| compound | method | remark | computed band-gap energy [eV] |
|---|---|---|---|
| beta-RbNdMo2O8 | hybrid DFT (HSE06) | 4f levels left out | 5.1 |